Sn₂MgSe₄ [C2/m] by r2SCAN+rVV10 => 50 K vibrational entropy 49.0 J/(mol K), 100 K vibrational entropy 121.8 J/(mol K), 200 K vibrational entropy 224.7 J/(mol K), 298 K vibrational entropy 290.5 J/(mol K), 600 K vibrational entropy 410.2 J/(mol K), 1000 K vibrational entropy 498.4 J/(mol K)
IrYSr₃O₆ [R3̄c] by r²SCAN => 50 K vibrational entropy 16 J/(mol K), 100 K vibrational entropy 67 J/(mol K), 200 K vibrational entropy 173 J/(mol K), 298 K vibrational entropy 256 J/(mol K), 600 K vibrational entropy 430 J/(mol K), 1000 K vibrational entropy 565 J/(mol K)
PdMnSr₂O₆ [R3̄] by r2SCAN+U => 50 K vibrational entropy 13 J/(mol K), 100 K vibrational entropy 55 J/(mol K), 200 K vibrational entropy 146 J/(mol K), 298 K vibrational entropy 221 J/(mol K), 600 K vibrational entropy 377 J/(mol K), 1000 K vibrational entropy 500 J/(mol K)
BiMg₂CaAs [P3m1] by r2SCAN+rVV10 => 50 K vibrational entropy 21.5 J/(mol K), 100 K vibrational entropy 62.5 J/(mol K), 200 K vibrational entropy 129.5 J/(mol K), 298 K vibrational entropy 175.0 J/(mol K), 600 K vibrational entropy 259.5 J/(mol K), 1000 K vibrational entropy 322.5 J/(mol K)
In₄Ba [I4/mmm] by r²SCAN => 50 K vibrational entropy 54.5 J/(mol K), 100 K vibrational entropy 119.0 J/(mol K), 200 K vibrational entropy 199.0 J/(mol K), 298 K vibrational entropy 247.5 J/(mol K), 600 K vibrational entropy 334.0 J/(mol K), 1000 K vibrational entropy 397.5 J/(mol K)
GaPd₂Hf₂Sb [I4̄2d] by r²SCAN => 50 K vibrational entropy 21.6 J/(mol K), 100 K vibrational entropy 75.0 J/(mol K), 200 K vibrational entropy 160.2 J/(mol K), 298 K vibrational entropy 216.0 J/(mol K), 600 K vibrational entropy 318.6 J/(mol K), 1000 K vibrational entropy 394.2 J/(mol K)
Ag₂BaSiSe₃S [P1] by r2SCAN+rVV10 => 50 K vibrational entropy 64.8 J/(mol K), 100 K vibrational entropy 143.2 J/(mol K), 200 K vibrational entropy 252.8 J/(mol K), 298 K vibrational entropy 324.8 J/(mol K), 600 K vibrational entropy 458.4 J/(mol K), 1000 K vibrational entropy 559.2 J/(mol K)
AlY₃O₆ [Cmc2₁] by r²SCAN => 50 K vibrational entropy 8 J/(mol K), 100 K vibrational entropy 38 J/(mol K), 200 K vibrational entropy 113 J/(mol K), 298 K vibrational entropy 181 J/(mol K), 600 K vibrational entropy 330 J/(mol K), 1000 K vibrational entropy 452 J/(mol K)
angelellite (Fe₄O₁₁As₂) [P1̄] by r2SCAN+U => 50 K vibrational entropy 14 J/(mol K), 100 K vibrational entropy 63 J/(mol K), 200 K vibrational entropy 189 J/(mol K), 298 K vibrational entropy 299 J/(mol K), 600 K vibrational entropy 547 J/(mol K), 1000 K vibrational entropy 751 J/(mol K)
FeCuYBaO₅ [P4mm] by r2SCAN+U => 50 K vibrational entropy 13.5 J/(mol K), 100 K vibrational entropy 53.1 J/(mol K), 200 K vibrational entropy 135.9 J/(mol K), 298 K vibrational entropy 204.3 J/(mol K), 600 K vibrational entropy 344.7 J/(mol K), 1000 K vibrational entropy 455.4 J/(mol K)
monoclinic Li₂CO₃ by r²SCAN => 50 K vibrational entropy 4.2 J/(mol K), 100 K vibrational entropy 18.6 J/(mol K), 200 K vibrational entropy 54.0 J/(mol K), 298 K vibrational entropy 85.8 J/(mol K), 600 K vibrational entropy 162.0 J/(mol K), 1000 K vibrational entropy 229.2 J/(mol K); vs lab value: standard entropy = 90.4 J/(mol K) (monoclinic, 298 K)
AsI₃ [R3̄] by r2SCAN+rVV10 => 50 K vibrational entropy 49.2 J/(mol K), 100 K vibrational entropy 100.8 J/(mol K), 200 K vibrational entropy 164.0 J/(mol K), 298 K vibrational entropy 202.8 J/(mol K), 600 K vibrational entropy 271.6 J/(mol K), 1000 K vibrational entropy 322.4 J/(mol K); vs lab value: standard entropy = 213 J/(mol K) (298 K)
RuPrBa₂O₆ [C2/m] by r²SCAN => 50 K vibrational entropy 29 J/(mol K), 100 K vibrational entropy 87 J/(mol K), 200 K vibrational entropy 189 J/(mol K), 298 K vibrational entropy 266 J/(mol K), 600 K vibrational entropy 423 J/(mol K), 1000 K vibrational entropy 547 J/(mol K)
CuBi₂CsS₄ [Cmc2₁] by r2SCAN+rVV10 => 50 K vibrational entropy 60.8 J/(mol K), 100 K vibrational entropy 140.8 J/(mol K), 200 K vibrational entropy 253.6 J/(mol K), 298 K vibrational entropy 328.0 J/(mol K), 600 K vibrational entropy 464.0 J/(mol K), 1000 K vibrational entropy 564.8 J/(mol K)
CsRb2SiF7 [P4/mbm] by r²SCAN => 50 K vibrational entropy 55 J/(mol K), 100 K vibrational entropy 134 J/(mol K), 200 K vibrational entropy 251 J/(mol K), 298 K vibrational entropy 336 J/(mol K), 600 K vibrational entropy 508 J/(mol K), 1000 K vibrational entropy 644 J/(mol K)
ZnCu₂GeTe₂S₂ [C2] by r²SCAN => 50 K vibrational entropy 38.4 J/(mol K), 100 K vibrational entropy 105.6 J/(mol K), 200 K vibrational entropy 212.0 J/(mol K), 298 K vibrational entropy 284.0 J/(mol K), 600 K vibrational entropy 419.2 J/(mol K), 1000 K vibrational entropy 520.0 J/(mol K)
Na2YbGeO4 [I-42m] by r²SCAN => 50 K vibrational entropy 17.6 J/(mol K), 100 K vibrational entropy 54.4 J/(mol K), 200 K vibrational entropy 128.0 J/(mol K), 298 K vibrational entropy 187.2 J/(mol K), 600 K vibrational entropy 311.2 J/(mol K), 1000 K vibrational entropy 409.6 J/(mol K)
Bi₂Ca [Cmcm] by r2SCAN+rVV10 => 50 K vibrational entropy 33.0 J/(mol K), 100 K vibrational entropy 71.7 J/(mol K), 200 K vibrational entropy 119.1 J/(mol K), 298 K vibrational entropy 148.2 J/(mol K), 600 K vibrational entropy 199.8 J/(mol K), 1000 K vibrational entropy 237.9 J/(mol K)
mitrofanovite Pt₃Te₄ by r2SCAN+rVV10 => 50 K vibrational entropy 37.1 J/(mol K), 100 K vibrational entropy 108.5 J/(mol K), 200 K vibrational entropy 212.1 J/(mol K), 298 K vibrational entropy 278.6 J/(mol K), 600 K vibrational entropy 398.3 J/(mol K), 1000 K vibrational entropy 487.2 J/(mol K)
MnSr₂S₃ [Pnma] by r²SCAN => 50 K vibrational entropy 19.2 J/(mol K), 100 K vibrational entropy 66.0 J/(mol K), 200 K vibrational entropy 144.6 J/(mol K), 298 K vibrational entropy 198.6 J/(mol K), 600 K vibrational entropy 299.4 J/(mol K), 1000 K vibrational entropy 375.0 J/(mol K)
KPO₃NH₃ [P2₁/c] by r²SCAN => 50 K vibrational entropy 11.7 J/(mol K), 100 K vibrational entropy 39.6 J/(mol K), 200 K vibrational entropy 90.9 J/(mol K), 298 K vibrational entropy 131.4 J/(mol K), 600 K vibrational entropy 227.7 J/(mol K), 1000 K vibrational entropy 315.9 J/(mol K)
NbLaCa₂O₆ [R3] by r²SCAN => 50 K vibrational entropy 15 J/(mol K), 100 K vibrational entropy 53 J/(mol K), 200 K vibrational entropy 140 J/(mol K), 298 K vibrational entropy 214 J/(mol K), 600 K vibrational entropy 369 J/(mol K), 1000 K vibrational entropy 491 J/(mol K)
AuYSrTe₃ [P2₁/m] by r2SCAN+rVV10 => 50 K vibrational entropy 66.6 J/(mol K), 100 K vibrational entropy 140.4 J/(mol K), 200 K vibrational entropy 234.0 J/(mol K), 298 K vibrational entropy 292.2 J/(mol K), 600 K vibrational entropy 395.4 J/(mol K), 1000 K vibrational entropy 471.6 J/(mol K)
Cs2PbO2 [P-1] by r2SCAN+rVV10 => 50 K vibrational entropy 46.5 J/(mol K), 100 K vibrational entropy 96.0 J/(mol K), 200 K vibrational entropy 162.0 J/(mol K), 298 K vibrational entropy 206.0 J/(mol K), 600 K vibrational entropy 289.5 J/(mol K), 1000 K vibrational entropy 352.5 J/(mol K)
Fe5B2 [Cmmm] by r²SCAN => 50 K vibrational entropy 3.5 J/(mol K), 100 K vibrational entropy 23.8 J/(mol K), 200 K vibrational entropy 81.9 J/(mol K), 298 K vibrational entropy 131.6 J/(mol K), 600 K vibrational entropy 238.0 J/(mol K), 1000 K vibrational entropy 323.4 J/(mol K)
orthorhombic Ru₂Ge₃ by r²SCAN => 50 K vibrational entropy 10.5 J/(mol K), 100 K vibrational entropy 43.0 J/(mol K), 200 K vibrational entropy 105.0 J/(mol K), 298 K vibrational entropy 149.0 J/(mol K), 600 K vibrational entropy 232.5 J/(mol K), 1000 K vibrational entropy 295.5 J/(mol K)
CsLiSO₃·2H₂O [Cm] by r²SCAN => 50 K vibrational entropy 37 J/(mol K), 100 K vibrational entropy 86 J/(mol K), 200 K vibrational entropy 167 J/(mol K), 298 K vibrational entropy 229 J/(mol K), 600 K vibrational entropy 372 J/(mol K), 1000 K vibrational entropy 496 J/(mol K)
IrScBiO₆ [P3̄1c] by r²SCAN => 50 K vibrational entropy 19.8 J/(mol K), 100 K vibrational entropy 58.5 J/(mol K), 200 K vibrational entropy 132.3 J/(mol K), 298 K vibrational entropy 196.2 J/(mol K), 600 K vibrational entropy 333.0 J/(mol K), 1000 K vibrational entropy 442.8 J/(mol K)
Mo₂Cs₃O₇Br [P6₃/mmc] by r²SCAN => 50 K vibrational entropy 94 J/(mol K), 100 K vibrational entropy 202 J/(mol K), 200 K vibrational entropy 348 J/(mol K), 298 K vibrational entropy 450 J/(mol K), 600 K vibrational entropy 649 J/(mol K), 1000 K vibrational entropy 806 J/(mol K)
ZrCuKF₇ [Cmcm] by r²SCAN => 50 K vibrational entropy 28 J/(mol K), 100 K vibrational entropy 82 J/(mol K), 200 K vibrational entropy 184 J/(mol K), 298 K vibrational entropy 263 J/(mol K), 600 K vibrational entropy 422 J/(mol K), 1000 K vibrational entropy 546 J/(mol K)
C₆H₄Br₂ [P2₁/c] by r2SCAN+rVV10 => 50 K vibrational entropy 37 J/(mol K), 100 K vibrational entropy 76 J/(mol K), 200 K vibrational entropy 133 J/(mol K), 298 K vibrational entropy 180 J/(mol K), 600 K vibrational entropy 296 J/(mol K), 1000 K vibrational entropy 410 J/(mol K)
Ba₂SiTe₄ [P2₁/m] by r2SCAN+rVV10 => 50 K vibrational entropy 79.8 J/(mol K), 100 K vibrational entropy 163.1 J/(mol K), 200 K vibrational entropy 267.4 J/(mol K), 298 K vibrational entropy 332.5 J/(mol K), 600 K vibrational entropy 452.2 J/(mol K), 1000 K vibrational entropy 540.4 J/(mol K)